Task: estimate the r²SCAN+rVV10 result for trigonal ZnB2N2 (P-3m1, No. 164).
Answer: E_f -1.1 eV/atom

Q: What does G₀W₀@HSE06 give for hexagonal Ba3SrTa2O9 (P63/m, No. 176) (start: HSE06)?
A: The minimum direct energy gap Eg from HSE06-based G₀W₀ is 6.80 eV and the smallest vertical gap relative to the band gap Eg, both from HSE06-based G₀W₀ is 0.03 eV.